Computed values

DFT (r2SCAN) run on TiV2AuN (P4/mmm) finished: magnitude of the V quadrupole coupling constant = 7.67 MHz, frequency of the uppermost V NQR line = 1.63 MHz, V_zz(N) = -0.27 ×10²¹ V/m², EFG asymmetry parameter η at the N site = 0.16, magnitude of the N quadrupole coupling constant = 0.135 MHz, frequency of the uppermost N NQR line = 0.106 MHz
r²SCAN+U run on monoclinic BaZnCrF₇ (P2₁/c) finished: magnitude of the Zn quadrupole coupling constant = 13.4 MHz, frequency of the uppermost Zn NQR line = 3.98 MHz, V_zz(Cr) = -1.18 ×10²¹ V/m², EFG asymmetry parameter η at the Cr site = 0.18, magnitude of the Cr quadrupole coupling constant = 4.29 MHz, frequency of the uppermost Cr NQR line = 2.16 MHz
r²SCAN+rVV10 run on orthorhombic RbLiSb₂Se₄ (Cmcm) finished: magnitude of the Li quadrupole coupling constant = 0.104 MHz, frequency of the uppermost Li NQR line = 0.055 MHz, V_zz(Sb) = 1.54 ×10²¹ V/m², EFG asymmetry parameter η at the Sb site = 0.78, magnitude of the Sb quadrupole coupling constant = 20.2 MHz, frequency of the uppermost Sb NQR line = 5.55 MHz
DFT (r2SCAN) run on hexagonal ScFe₃Ge₂ (P6₃/mmc) finished: magnitude of the Ge quadrupole coupling constant = 18.5 MHz, frequency of the uppermost Ge NQR line = 3.08 MHz